Computed values

BaBr2·2H2O (space group C2/c)
functional: DFT-r2SCAN
elastic constant (C46): 1.0 GPa

RbSm3F10 (space group Fm-3m)
functional: DFT-r2SCAN
elastic constant (C11): 140 GPa
elastic constant (C12): 64.4 GPa
elastic constant (C44): 45.5 GPa

Zn3Al7 (space group C2/m)
functional: DFT-r2SCAN
elastic constant (C11): 135 GPa
elastic constant (C12): 71.9 GPa
elastic constant (C13): 64.9 GPa
elastic constant (C22): 128 GPa
elastic constant (C23): 67.9 GPa
elastic constant (C33): 134 GPa

Rh(O2)F4 (space group P-1)
functional: r²SCAN+rVV10
elastic constant (C45): -1.3 GPa
elastic constant (C46): -0.5 GPa
elastic constant (C56): 2.9 GPa

Sc6CO2N3 (space group C2/m)
functional: DFT-r2SCAN
elastic constant (C11): 404 GPa
elastic constant (C12): 96.5 GPa
elastic constant (C13): 91.0 GPa
elastic constant (C22): 407 GPa
elastic constant (C23): 92.4 GPa
elastic constant (C33): 410 GPa

Ba4AgAu3 (space group Pmm2)
functional: DFT-r2SCAN
elastic constant (C11): 46.0 GPa
elastic constant (C12): 28.9 GPa
elastic constant (C13): 18.7 GPa
elastic constant (C22): 45.1 GPa
elastic constant (C23): 24.5 GPa
elastic constant (C33): 41.7 GPa

Zn3In2O6 (space group P1)
functional: DFT-r2SCAN
elastic constant (C44): 46.4 GPa
elastic constant (C55): 44.9 GPa
elastic constant (C66): 45.1 GPa
elastic constant (C14): -0.1 GPa
elastic constant (C15): 5.4 GPa
elastic constant (C16): -0.1 GPa

CrPd6Sn (space group P4/mmm)
functional: DFT-r2SCAN
elastic constant (C11): 202 GPa
elastic constant (C12): 147 GPa
elastic constant (C13): 148 GPa
elastic constant (C33): 201 GPa
elastic constant (C44): 79.7 GPa
elastic constant (C66): 75.8 GPa

Sr2In2Bi2P (space group C2/m)
functional: r²SCAN+rVV10
elastic constant (C11): 86.9 GPa
elastic constant (C12): 10.8 GPa
elastic constant (C13): 22.3 GPa
elastic constant (C22): 71.4 GPa
elastic constant (C23): 28.6 GPa
elastic constant (C33): 62.7 GPa

ScZrFeGe2 (space group C2/m)
functional: DFT-r2SCAN
elastic constant (C44): 77.7 GPa
elastic constant (C55): 68.7 GPa
elastic constant (C66): 85.4 GPa
elastic constant (C15): -4.1 GPa
elastic constant (C25): 6.2 GPa
elastic constant (C35): 9.2 GPa

Pt2ZnGa4 (space group R-3m)
functional: DFT-r2SCAN
elastic constant (C11): 59.7 GPa
elastic constant (C12): 45.6 GPa
elastic constant (C13): 72.0 GPa
elastic constant (C33): 219 GPa
elastic constant (C44): 13.8 GPa

AlNb3(PO4)6 (space group R3)
functional: DFT-r2SCAN
elastic constant (C11): 200 GPa
elastic constant (C12): 74.6 GPa
elastic constant (C13): 72.9 GPa
elastic constant (C33): 78.3 GPa
elastic constant (C44): 56.7 GPa
elastic constant (C14): -9.3 GPa